Calculated properties

* Li5AsTe in P6_3/mmc: r²SCAN+rVV10 E_f -0.95 eV per atom
* Ta3TiC4 in P4/mmm: DFT-PBE E_f -0.75 eV per atom
* RuOs3Al8 in Immm: DFT-PBEsol E_f -0.58 eV per atom
* NiCrO(PO4) in Pnma: DFT-r2SCAN E_f -2.15 eV per atom
* SiOS in Cmc2_1: DFT-r2SCAN E_f -1.85 eV per atom
* CsBa2Th2NbO9 in P-3m1: DFT-HSE06 E_f -3.12 eV per atom
* K2NaNi3O6 in C2/m: r²SCAN+U E_f -1.25 eV per atom
* PdS2O7 in P21: r²SCAN+rVV10 E_f -1.13 eV per atom